DFT (PBE) gives Y2GeTe (I41/amd) a unit cell volume of 442.6 Å³, a number of formula units Z of 4 and a volume per atom of 27.66 Å³.

DFT (PBE) gives HfZr3O8 (I-42m) a unit cell volume of 275.2 Å³ and a number of formula units Z of 2.